DFT-LDA run on AlSb₂AsTe₅ [#156] finished: cell volume V (Z = 1) = 254.0 Å³
r2SCAN meta-GGA run on Al₂Mn₅B₂ [#64] finished: unit cell volume = 410.8 Å³, number of formula units Z = 4
r2SCAN meta-GGA run on Re₃NbTa₄ [#47] finished: volume of the unit cell (Z = 1) = 132.4 Å³
r2SCAN+D3(BJ) run on AlSF [#11] finished: cell volume (6 atoms) = 112.1 Å³
r2SCAN+rVV10 run on PrPd2Hg4Tl3 [I4/mmm] finished: unit cell volume (Z = 2) = 479.6 Å³
MACE-MPA-0 (machine-learned potential) run on Ti4CuZn [P4/mmm] finished: unit-cell volume (Z = 1) = 94.63 Å³, volume per atom = 15.77 Å³
r2SCAN+SOC run on PtV [#123] finished: volume of the unit cell (Z = 1) = 27.93 Å³
r2SCAN meta-GGA run on Cu₄Rh₅ [#139] finished: cell volume (Z = 2) = 233.1 Å³
r2SCAN meta-GGA run on Cs3AuSn4 [P-4m2] finished: volume of the unit cell (Z = 1) = 358.5 Å³
PBEsol+SOC run on YHfZr2 [P4/mmm] finished: volume of the unit cell (4 atoms) = 94.12 Å³
HSE06 hybrid DFT run on GaCuSeS [#24] finished: volume of the conventional unit cell (16 atoms) = 328.0 Å³
DFT (PBEsol) run on BiPbHf₆ [#200] finished: cell volume V = 173.4 Å³, number of atoms in the cell = 8, volume per atom = 21.67 Å³
r2SCAN meta-GGA run on Mn₅Si₃B [#193] finished: conventional cell volume (18 atoms) = 205.2 Å³, volume per atom = 11.40 Å³
DFT (PBEsol) run on zincblende CdS finished: unit-cell volume (Z = 4) = 196.8 Å³
r2SCAN meta-GGA run on MgCdO₂ [#123] finished: conventional cell volume = 46.25 Å³, number of formula units Z = 1
r2SCAN meta-GGA run on B2 CaCd [Pm-3m] finished: cell volume V (Z = 1) = 55.99 Å³
r2SCAN meta-GGA run on Ba₂TiO₅ [#19] finished: unit-cell volume (Z = 4) = 508.2 Å³, volume per atom = 15.88 Å³
SCAN run on AgKO₂ [#47] finished: unit cell volume (4 atoms) = 61.91 Å³, volume per atom = 15.48 Å³
r2SCAN+U+rVV10 run on FeCuCs₂Cl₆ [#139] finished: unit cell volume (20 atoms) = 502.8 Å³, volume per atom = 25.14 Å³
r2SCAN meta-GGA run on Ga₃Cu₂NiZrSc₂ [#46] finished: unit cell volume (36 atoms) = 571.8 Å³
r2SCAN meta-GGA run on NbW₅ [#65] finished: conventional cell volume = 194.9 Å³, number of formula units Z = 2
rVV10 run on TaHfS₂Se₂ [#8] finished: cell volume V = 271.4 Å³, number of formula units Z = 2
r2SCAN meta-GGA run on Hg₃MgS₂Se₂ [#160] finished: volume of the unit cell (hexagonal axes) = 521.3 Å³, number of formula units Z = 3
PBE+D3 run on orthorhombic SiP [#36] finished: volume of the unit cell (48 atoms) = 943.2 Å³